Simulation summary

When ScNi4As2 in P42/mnm is calculated with r2SCAN meta-GGA, the rms displacement along one axis at 298 K (Sc) is 0.084 Å, the rms displacement along one axis at 298 K (Ni) is 0.079 Å and the rms displacement along one axis at 298 K (As) is 0.072 Å. We ran r²SCAN+rVV10 on Ag2CdP2S6 in C2/c and found that its rms displacement along one axis at 298 K (Ag) is 0.196 Å, its rms displacement along one axis at 298 K (Cd) is 0.133 Å, its rms displacement along one axis at 298 K (P) is 0.103 Å and its rms displacement along one axis at 298 K (S) is 0.119 Å. When BaAgScSe3 in P2_1/m, #11 is calculated with r²SCAN+rVV10, the rms displacement along one axis at 298 K (Ag) is 0.131 Å, the rms displacement along one axis at 298 K (Ba) is 0.107 Å, the rms displacement along one axis at 298 K (Sc) is 0.097 Å and the rms displacement along one axis at 298 K (Se) is 0.098 Å. When SrLaAlO4 in I4mm, #107 is calculated with r2SCAN meta-GGA, the rms displacement along one axis at 298 K (Sr) is 0.067 Å, the rms displacement along one axis at 298 K (La) is 0.063 Å, the rms displacement along one axis at 298 K (Al) is 0.062 Å and the rms displacement along one axis at 298 K (O) is 0.076 Å. When LiMgAlH6 in P321, #150 is calculated with r2SCAN meta-GGA, the rms displacement along one axis at 298 K (Li) is 0.128 Å, the rms displacement along one axis at 298 K (Mg) is 0.099 Å, the rms displacement along one axis at 298 K (Al) is 0.090 Å and the rms displacement along one axis at 298 K (H) is 0.152 Å. When Ag2ZnIn2S5 in Cm is calculated with r2SCAN meta-GGA, the rms displacement along one axis at 298 K (Ag) is 0.179 Å, the rms displacement along one axis at 298 K (Zn) is 0.125 Å, the rms displacement along one axis at 298 K (In) is 0.119 Å and the rms displacement along one axis at 298 K (S) is 0.122 Å. When NiSi3P4 in I-42m, #121 is calculated with r2SCAN meta-GGA, the rms displacement along one axis at 298 K (Ni) is 0.075 Å, the rms displacement along one axis at 298 K (Si) is 0.075 Å and the rms displacement along one axis at 298 K (P) is 0.073 Å. We ran r2SCAN meta-GGA on monoclinic SrNb2O6 and found that its rms displacement along one axis at 298 K (Sr) is 0.082 Å, its rms displacement along one axis at 298 K (Nb) is 0.062 Å and its rms displacement along one axis at 298 K (O) is 0.082 Å. When K3Ta3O6(BO3)2 in P-62m, #189 is calculated with r2SCAN meta-GGA, the rms displacement along one axis at 298 K (K) is 0.119 Å, the rms displacement along one axis at 298 K (Ta) is 0.058 Å, the rms displacement along one axis at 298 K (B) is 0.074 Å and the rms displacement along one axis at 298 K (O) is 0.106 Å. When Gd4Si3S12 in R3c, #161 is calculated with r2SCAN meta-GGA, the rms displacement along one axis at 298 K (Gd) is 0.113 Å, the rms displacement along one axis at 298 K (Si) is 0.090 Å and the rms displacement along one axis at 298 K (S) is 0.106 Å. When Cu3NbTeSe3 in R3m is calculated with r2SCAN meta-GGA, the rms displacement along one axis at 298 K (Cu) is 0.119 Å, the rms displacement along one axis at 298 K (Nb) is 0.082 Å, the rms displacement along one axis at 298 K (Te) is 0.101 Å and the rms displacement along one axis at 298 K (Se) is 0.101 Å. We ran r2SCAN meta-GGA on CaP4O11 in P21/c and found that its rms displacement along one axis at 298 K (Ca) is 0.096 Å, its rms displacement along one axis at 298 K (P) is 0.098 Å and its rms displacement along one axis at 298 K (O) is 0.135 Å. When SrScSi4N7 in P6_3mc, #186 is calculated with r2SCAN meta-GGA, the rms displacement along one axis at 298 K (Sr) is 0.082 Å, the rms displacement along one axis at 298 K (Sc) is 0.058 Å, the rms displacement along one axis at 298 K (Si) is 0.053 Å and the rms displacement along one axis at 298 K (N) is 0.069 Å. When HfRuP in P-62m is calculated with r2SCAN meta-GGA, the rms displacement along one axis at 298 K (Hf) is 0.063 Å, the rms displacement along one axis at 298 K (Ru) is 0.075 Å and the rms displacement along one axis at 298 K (P) is 0.067 Å. We ran r2SCAN meta-GGA on PrAu2Si2 in I4/mmm and found that its rms displacement along one axis at 298 K (Pr) is 0.079 Å, its rms displacement along one axis at 298 K (Au) is 0.098 Å and its rms displacement along one axis at 298 K (Si) is 0.083 Å. We ran r²SCAN+U on YBi2FeO6 in R3, #146 and found that its rms displacement along one axis at 298 K (Y) is 0.084 Å, its rms displacement along one axis at 298 K (Bi) is 0.094 Å, its rms displacement along one axis at 298 K (Fe) is 0.080 Å and its rms displacement along one axis at 298 K (O) is 0.101 Å. We ran r2SCAN meta-GGA on fluorite-type RaF2 and found that its rms displacement along one axis at 298 K (Ra) is 0.095 Å and its rms displacement along one axis at 298 K (F) is 0.121 Å. When Cd2As3I in C2/c, #15 is calculated with r²SCAN+rVV10, the rms displacement along one axis at 298 K (Cd) is 0.136 Å, the rms displacement along one axis at 298 K (As) is 0.102 Å and the rms displacement along one axis at 298 K (I) is 0.141 Å. We ran r²SCAN+rVV10 on CH5FO4PSc in P2_12_12_1, #19 and found that its rms displacement along one axis at 298 K (Sc) is 0.086 Å, its rms displacement along one axis at 298 K (H) is 0.214 Å, its rms displacement along one axis at 298 K (C) is 0.145 Å, its rms displacement along one axis at 298 K (P) is 0.098 Å, its rms displacement along one axis at 298 K (O) is 0.130 Å and its rms displacement along one axis at 298 K (F) is 0.120 Å. We ran r2SCAN meta-GGA on β-SnB4O7 and found that its rms displacement along one axis at 298 K (Sn) is 0.088 Å, its rms displacement along one axis at 298 K (B) is 0.059 Å and its rms displacement along one axis at 298 K (O) is 0.064 Å. We ran r2SCAN meta-GGA on Sr2ZnZrS5 in Cmc2_1, #36 and found that its rms displacement along one axis at 298 K (Sr) is 0.110 Å, its rms displacement along one axis at 298 K (Zn) is 0.122 Å, its rms displacement along one axis at 298 K (Zr) is 0.096 Å and its rms displacement along one axis at 298 K (S) is 0.095 Å. We ran r2SCAN meta-GGA on HfZr2C3 in P-3m1, #164 and found that its rms displacement along one axis at 298 K (Hf) is 0.047 Å, its rms displacement along one axis at 298 K (Zr) is 0.048 Å and its rms displacement along one axis at 298 K (C) is 0.059 Å. When Co3V2O8 in Cmc2_1, #36 is calculated with r²SCAN+U, the rms displacement along one axis at 298 K (Co) is 0.074 Å, the rms displacement along one axis at 298 K (V) is 0.064 Å and the rms displacement along one axis at 298 K (O) is 0.083 Å. When NdHO in P4/nmm is calculated with r2SCAN meta-GGA, the rms displacement along one axis at 298 K (Nd) is 0.067 Å, the rms displacement along one axis at 298 K (O) is 0.078 Å and the rms displacement along one axis at 298 K (H) is 0.146 Å. When NbCoB2 in Pnma, #62 is calculated with r2SCAN meta-GGA, the rms displacement along one axis at 298 K (Nb) is 0.050 Å, the rms displacement along one axis at 298 K (Co) is 0.057 Å and the rms displacement along one axis at 298 K (B) is 0.062 Å. When NiAu2F8 in P21/c is calculated with r²SCAN+U, the rms displacement along one axis at 298 K (Ni) is 0.099 Å, the rms displacement along one axis at 298 K (Au) is 0.099 Å and the rms displacement along one axis at 298 K (F) is 0.135 Å. When YCuW2O8 in P2/c, #13 is calculated with r2SCAN meta-GGA, the rms displacement along one axis at 298 K (Y) is 0.092 Å, the rms displacement along one axis at 298 K (Cu) is 0.127 Å, the rms displacement along one axis at 298 K (W) is 0.077 Å and the rms displacement along one axis at 298 K (O) is 0.100 Å. When NiPd3S4 in P4_2/m, #84 is calculated with r2SCAN meta-GGA, the rms displacement along one axis at 298 K (Ni) is 0.077 Å, the rms displacement along one axis at 298 K (Pd) is 0.077 Å and the rms displacement along one axis at 298 K (S) is 0.075 Å. We ran r2SCAN meta-GGA on InGeF7 in P2_1, #4 and found that its rms displacement along one axis at 298 K (In) is 0.077 Å, its rms displacement along one axis at 298 K (Ge) is 0.072 Å and its rms displacement along one axis at 298 K (F) is 0.110 Å. When 2-MnP4 in P-1 is calculated with r2SCAN meta-GGA, the rms displacement along one axis at 298 K (Mn) is 0.049 Å and the rms displacement along one axis at 298 K (P) is 0.059 Å. When Ta3SBr7 in Cm, #8 is calculated with r²SCAN+rVV10, the rms displacement along one axis at 298 K (Ta) is 0.085 Å, the rms displacement along one axis at 298 K (S) is 0.094 Å and the rms displacement along one axis at 298 K (Br) is 0.104 Å. We ran r2SCAN meta-GGA on Sr2(NO3)(OH)3 in P-62m, #189 and found that its rms displacement along one axis at 298 K (Sr) is 0.105 Å, its rms displacement along one axis at 298 K (N) is 0.113 Å, its rms displacement along one axis at 298 K (H) is 0.194 Å and its rms displacement along one axis at 298 K (O) is 0.155 Å.